Calculated properties

Formula; Symmetry; System; Method; Calculated Kane energy at the minimum direct band gap [eV]
LiNbO2; P63/mmc; -; r²SCAN+rVV10; 3.04
tetraindium triselenide; Pnnm, No. 58; gap: HSE06, wavelength: 589, thickness: 500; r²SCAN+rVV10; 1.80
Si3O2F6; C2/c; -; DFT-r2SCAN; 3.13